DFT results

| Formula | Space group | System | Method | Remark | Result |
|---|---|---|---|---|---|
| Ba3SnTeS4 | Cmcm | Te vacancy | r2SCAN+rVV10 with HSE06 band edges | further charges may be stable | transition level above valence band (+2/0) 0.72 eV; transition level below conduction band (+2/0) 2.04 eV |
| BaSrGeS4 | P21/m | Ge vacancy | r2SCAN+rVV10 with HSE06 band edges | By its imaginary polar vibration the perfect crystal would distort at 0 K, and these numbers are for the undistorted form | transition level above valence band (+2/0) 1.28 eV; transition level below conduction band (+2/0) 2.26 eV; transition level above valence band (0/-2) 1.62 eV; transition level below conduction band (0/-2) 1.92 eV; transition level above valence band (-2/-4) 2.32 eV; transition level below conduction band (-2/-4) 1.22 eV |
| wurtzite zinc(II) oxide | P6$_3$mc | Zn$_\text{i}$ | r2SCAN with HSE06 band edges | further charges may be stable | transition level above valence band (+2/+1) 2.40 eV; transition level below conduction band (+2/+1) 0.13 eV; transition level below conduction band (+1/0) 0.03 eV |
| monoclinic As$_2$H$_4$NO$_7$Sc | P2$_1$/c | Mg$_\text{Sc}$ | DD-RSH-CAM | further charges may be stable; The perfect crystal gains by a distortion that a defect or a carrier set off in another calculation, so it is probably unstable at 0 K, and these numbers are for the undistorted form | transition level above valence band (0/-1) 3.00 eV; transition level below conduction band (0/-1) 5.52 eV |
| chalcopyrite AGS | - | Ga$_\text{i}$ | DFT-HSE06 | further charges may be stable | transition level above valence band (+1/0) 2.25 eV; transition level below conduction band (+1/0) 0.03 eV |
| Ba2SrTeO6 | R-3 | F on O's site | DFT-HSE06 | - | transition level above valence band (+1/-1) 3.64 eV; transition level below conduction band (+1/-1) 1.64 eV |
| C22H24N4O4Zn | P-1 | S on O's site, site 2i at 0.16 0.16 0.03 | r2SCAN+rVV10 with HSE06 band edges | - | transition level above valence band (+1/0) 0.21 eV; transition level below conduction band (+1/0) 2.65 eV |
| rhombohedral C$_3$In$_2$N$_6$ | R$\bar{3}$c | N$_\text{In}$ | DFT-HSE06 | - | transition level above valence band (+2/0) 0.35 eV; transition level below conduction band (+2/0) 3.01 eV; transition level above valence band (0/-1) 2.00 eV; transition level below conduction band (0/-1) 1.37 eV; transition level above valence band (-1/-2) 2.97 eV; transition level below conduction band (-1/-2) 0.40 eV |